When Rb4Re6S13 in C2/c is calculated with r2SCAN+rVV10, the density of states effective mass for electrons is 3.5 m₀, the conduction band effective density of states N_c at room temperature is 1.6e+20 per cm³, the spacing of the two lowest CBs is 0.00 eV, the hole eff. mass is 1.8 m₀, the hole density-of-states effective mass is 2.2 m₀ and the 300 K effective density of valence-band states N_V is 8.1e+19 per cm³. When Ge3Pr2Zn6 in P-62m is calculated with r2SCAN, the CIELAB lightness is 83, the CIELAB a* is -2, the CIELAB b* is 0.00 and the metric chroma C*_ab is 2.